DFT results

Task: estimate the PBE+U result for LiCo(SO$_{4}$)$_{2}$ in C2/m, No. 12 (element: Li).
Answer: avg. E$_{bind}$ of Li in the lattice 5.32 eV per atom, average potential vs. Li metal for complete Li removal 5.32 V and (V$_{filled}$ − V$_{empty}$)/V$_{empty}$ for Li insertion -11.0 %

Q: What does r2SCAN+U give for Li$_{4}$Fe$_{5}$(PO$_{4}$)$_{6}$ in P$\bar{1}$, No. 2 (element: Li)?
A: The avg. E$_{bind}$ of Li in the lattice is 4.97 eV per atom, the average potential vs. Li metal for complete Li removal is 4.97 V, the (V$_{filled}$ − V$_{empty}$)/V$_{empty}$ for Li insertion is 1.7 %, the decomposition energy after full lithium extraction (negative if stable) is 118 meV per atom and the average deinsertion voltage V$_{av}$ (100% of Li removed) is 4.97 V.